CaIrGe2 [Cmcm] | r²SCAN | Ir 5d electron count per atom (filled states) 8.2 | barycentre of the filled part of the Ir 5d band referenced to the Fermi energy -3.10 eV | Ge 4s electron count per atom (filled states) 1.5 | barycentre of the filled part of the Ge 4s band referenced to the Fermi energy -8.82 eV | Ge 4p electron count per atom (filled states) 3.0 | barycentre of the filled part of the Ge 4p band referenced to the Fermi energy -3.46 eV
Al$_{3}$Zn$_{2}$Ag$_{2}$ [P2$_{1}$/c] | r²SCAN | Ag 4d electron count per atom (filled states) 9.8 | barycentre of the filled part of the Ag 4d band referenced to the Fermi energy -5.62 eV | Zn 3d electron count per atom (filled states) 10 | barycentre of the filled part of the Zn 3d band referenced to the Fermi energy -8.06 eV | Al 3p electron count per atom (filled states) 2.6 | barycentre of the filled part of the Al 3p band referenced to the Fermi energy -4.05 eV
C17H14O [P-1] | r²SCAN+rVV10 | C 2p electron count per atom (filled states) 2.8 | centroid of the occupied C 2p PDOS (E$_{VBM}$ = 0) -4.78 eV | H 1s electron count per atom (filled states) 0.7 | centroid of the occupied H 1s PDOS (E$_{VBM}$ = 0) -5.53 eV | O 2p electron count per atom (filled states) 4.6 | centroid of the occupied O 2p PDOS (E$_{VBM}$ = 0) -3.75 eV
BiLa$_{7}$Sb$_{2}$N$_{2}$ [I4/mmm] | r²SCAN+rVV10 | La 5d electron count per atom (filled states) 2.0 | barycentre of the filled part of the La 5d band referenced to the Fermi energy -2.24 eV | La 4f electron count per atom (filled states) 0.2 | barycentre of the filled part of the La 4f band referenced to the Fermi energy -2.03 eV | Bi 6s electron count per atom (filled states) 1.5 | barycentre of the filled part of the Bi 6s band referenced to the Fermi energy -11.27 eV
EuPd(IO3)4 [P1] | r²SCAN | I 5p electron count per atom (filled states) 2.2 | barycentre of the filled part of the I 5p band referenced to the Fermi energy -7.86 eV | O 2p electron count per atom (filled states) 4.8 | barycentre of the filled part of the O 2p band referenced to the Fermi energy -5.27 eV
Zn$_{3}$Ag$_{9}$Ba [C2/m] | r²SCAN | Ba 5p electron count per atom (filled states) 6.0 | barycentre of the filled part of the Ba 5p band referenced to the Fermi energy -13.73 eV | Ag 4d electron count per atom (filled states) 9.9 | barycentre of the filled part of the Ag 4d band referenced to the Fermi energy -4.97 eV | Zn 3d electron count per atom (filled states) 10 | barycentre of the filled part of the Zn 3d band referenced to the Fermi energy -7.65 eV
PdLa$_{3}$O$_{6}$ [R$\bar{3}$] | r²SCAN | La 5d electron count per atom (filled states) 1.2 | centroid of the occupied La 5d PDOS (E$_{VBM}$ = 0) -2.89 eV | La 4f electron count per atom (filled states) 0.2 | centroid of the occupied La 4f PDOS (E$_{VBM}$ = 0) -1.97 eV | Pd 4d electron count per atom (filled states) 8.2 | centroid of the occupied Pd 4d PDOS (E$_{VBM}$ = 0) -3.24 eV
Te2SeO7 [Pmn21] | r²SCAN+rVV10 | O 2p electron count per atom (filled states) 4.9 | centroid of the occupied O 2p PDOS (E$_{VBM}$ = 0) -3.05 eV
Pd$_{6}$MgTe [P4/mmm] | r²SCAN | Pd 4d electron count per atom (filled states) 9.4 | barycentre of the filled part of the Pd 4d band referenced to the Fermi energy -2.67 eV | Te 5s electron count per atom (filled states) 1.8 | barycentre of the filled part of the Te 5s band referenced to the Fermi energy -12.44 eV | Te 5p electron count per atom (filled states) 3.7 | barycentre of the filled part of the Te 5p band referenced to the Fermi energy -5.60 eV
GaPtCoTi [F$\bar{4}$3m] | r²SCAN | Ga 4s electron count per atom (filled states) 1.2 | barycentre of the filled part of the Ga 4s band referenced to the Fermi energy -7.95 eV | Ga 4p electron count per atom (filled states) 2.7 | barycentre of the filled part of the Ga 4p band referenced to the Fermi energy -4.11 eV
TlNa$_{2}$RbI$_{4}$ [P2/m] | r²SCAN+rVV10 | Rb 4p electron count per atom (filled states) 6.0 | centroid of the occupied Rb 4p PDOS (E$_{VBM}$ = 0) -9.99 eV | Tl 6s electron count per atom (filled states) 2.0 | centroid of the occupied Tl 6s PDOS (E$_{VBM}$ = 0) -3.93 eV | Tl 6p electron count per atom (filled states) 0.9 | I 5p electron count per atom (filled states) 5.6
SnMgSrBr$_{6}$ [P4$_{2}$nm] | r²SCAN+rVV10 | Sn 5s electron count per atom (filled states) 2.0 | centroid of the occupied Sn 5s PDOS (E$_{VBM}$ = 0) -4.76 eV | Sn 5p electron count per atom (filled states) 1.4 | Br 4p electron count per atom (filled states) 5.6 | centroid of the occupied Br 4p PDOS (E$_{VBM}$ = 0) -2.09 eV
Os$_{4}$PrB$_{4}$ [P4$_{2}$/n] | r²SCAN | Pr 5d electron count per atom (filled states) 2.1 | barycentre of the filled part of the Pr 5d band referenced to the Fermi energy -2.96 eV | Os 5d electron count per atom (filled states) 6.8 | barycentre of the filled part of the Os 5d band referenced to the Fermi energy -3.50 eV | B 2p electron count per atom (filled states) 2.5 | barycentre of the filled part of the B 2p band referenced to the Fermi energy -4.72 eV
IrRhMnO$_{6}$ [P$\bar{3}$1c] | r²SCAN+U | Mn 3d electron count per atom (filled states) 4.9 | barycentre of the filled part of the Mn 3d band referenced to the Fermi energy -3.74 eV | Rh 4d electron count per atom (filled states) 7.0 | barycentre of the filled part of the Rh 4d band referenced to the Fermi energy -3.48 eV | Ir 5d electron count per atom (filled states) 6.3 | barycentre of the filled part of the Ir 5d band referenced to the Fermi energy -4.54 eV
MoGa$_{2}$InO$_{6}$ [C2/c] | r²SCAN+U | In 5s electron count per atom (filled states) 0.5 | centroid of the occupied In 5s PDOS (E$_{VBM}$ = 0) -6.39 eV | In 5p electron count per atom (filled states) 0.7 | centroid of the occupied In 5p PDOS (E$_{VBM}$ = 0) -4.84 eV | Ga 4s electron count per atom (filled states) 0.5 | centroid of the occupied Ga 4s PDOS (E$_{VBM}$ = 0) -7.08 eV
La6IrSn2 [P-62m] | r²SCAN | La 5d electron count per atom (filled states) 2.2 | barycentre of the filled part of the La 5d band referenced to the Fermi energy -1.53 eV | La 4f electron count per atom (filled states) 0.1 | barycentre of the filled part of the La 4f band referenced to the Fermi energy -1.27 eV | Ir 5d electron count per atom (filled states) 8.0 | barycentre of the filled part of the Ir 5d band referenced to the Fermi energy -2.62 eV
GaMn$_{4}$Hf [F$\bar{4}$3m] | r²SCAN | Ga 4p electron count per atom (filled states) 2.7 | barycentre of the filled part of the Ga 4p band referenced to the Fermi energy -3.42 eV
Bi$_{5}$InCd$_{2}$ [Cm] | r²SCAN+rVV10 | Cd 4d electron count per atom (filled states) 10 | barycentre of the filled part of the Cd 4d band referenced to the Fermi energy -9.24 eV | In 5s electron count per atom (filled states) 1.6 | barycentre of the filled part of the In 5s band referenced to the Fermi energy -4.53 eV | In 5p electron count per atom (filled states) 1.8 | Bi 6s electron count per atom (filled states) 1.9
Sc3Ni8Zn [R3m] | r²SCAN | Sc 3d electron count per atom (filled states) 2.0 | barycentre of the filled part of the Sc 3d band referenced to the Fermi energy -2.44 eV | Ni 3d electron count per atom (filled states) 8.9 | barycentre of the filled part of the Ni 3d band referenced to the Fermi energy -2.07 eV | Zn 3d electron count per atom (filled states) 10 | barycentre of the filled part of the Zn 3d band referenced to the Fermi energy -7.40 eV
Au$_{6}$Y$_{2}$La [Immm] | r²SCAN | La 5d electron count per atom (filled states) 2.2 | barycentre of the filled part of the La 5d band referenced to the Fermi energy -2.79 eV | La 4f electron count per atom (filled states) 0.2 | barycentre of the filled part of the La 4f band referenced to the Fermi energy -2.44 eV | Y 4d electron count per atom (filled states) 2.1 | barycentre of the filled part of the Y 4d band referenced to the Fermi energy -2.89 eV
C$_{12}$H$_{13}$NO$_{6}$ [P$\bar{1}$] | r²SCAN+rVV10 | C 2p electron count per atom (filled states) 2.5 | centroid of the occupied C 2p PDOS (E$_{VBM}$ = 0) -5.57 eV | H 1s electron count per atom (filled states) 0.6 | centroid of the occupied H 1s PDOS (E$_{VBM}$ = 0) -6.30 eV | O 2p electron count per atom (filled states) 4.6 | centroid of the occupied O 2p PDOS (E$_{VBM}$ = 0) -4.64 eV
Rb4AgCd3F12 [Im-3m] | r²SCAN | F 2p electron count per atom (filled states) 5.8 | centroid of the occupied F 2p PDOS (E$_{VBM}$ = 0) -3.18 eV
PaMg$_{2}$Tl$_{3}$Te$_{6}$ [C2/m] | r²SCAN+rVV10 | Tl 6s electron count per atom (filled states) 1.9 | centroid of the occupied Tl 6s PDOS (E$_{VBM}$ = 0) -4.91 eV | Tl 6p electron count per atom (filled states) 1.1 | Pa 6d electron count per atom (filled states) 2.8 | Pa 5f electron count per atom (filled states) 1.7 | centroid of the occupied Pa 5f PDOS (E$_{VBM}$ = 0) -1.18 eV
Cu$_{6}$La$_{2}$Sr$_{2}$Ba$_{2}$O$_{13}$ [Fmm2] | r²SCAN+U | Cu 3d electron count per atom (filled states) 9.2 | centroid of the occupied Cu 3d PDOS (E$_{VBM}$ = 0) -3.65 eV | O 2p electron count per atom (filled states) 5.1 | centroid of the occupied O 2p PDOS (E$_{VBM}$ = 0) -2.29 eV